Compound & Space group & Functional & Remark & K/μ & Speed of longitudinal sound waves [km/s] & Shear sound velocity [km/s] & v$_{m}$ [km/s] & θ$_{D}$ [K] & Minimum lattice thermal conductivity κ$_{min}$ [W/(m K)] \\
\hline
KGdSiS$_{4}$ & #4 & r2SCAN+rVV10 & - & 1.66 & 3.94 & 2.28 & 2.53 & 259 & 0.56 \\
CdSnSbAs & #9 & r2SCAN+rVV10 & - & 2.26 & 3.75 & 1.98 & 2.21 & 210 & 0.43 \\
Pd5ZnAs & P4/mmm & r2SCAN meta-GGA & metallic, and in good metals electrons carry most of the heat & 2.87 & 4.81 & 2.35 & 2.64 & 316 & 0.86 \\
Cs3NpO2Cl4 & C2/c & r2SCAN+rVV10 & - & 2.39 & 2.62 & 1.36 & 1.52 & 143 & 0.30 \\
Mg$_{4}$RhZn$_{3}$ & #123 & r2SCAN meta-GGA & metallic, and in good metals electrons carry most of the heat & 2.19 & 4.83 & 2.57 & 2.88 & 337 & 0.86 \\
CuAl$_{2}$O$_{4}$ & #141 & r2SCAN meta-GGA & - & 2.28 & 8.38 & 4.41 & 4.93 & 697 & 2.2 \\
Sc$_{5}$CuGa$_{4}$ & #123 & r2SCAN meta-GGA & metallic, and in good metals electrons carry most of the heat & 2.17 & 5.20 & 2.78 & 3.11 & 351 & 0.86 \\
LiMg(SO4)F & P-1 & r2SCAN meta-GGA & - & 1.90 & 6.27 & 3.49 & 3.88 & 521 & 1.5 \\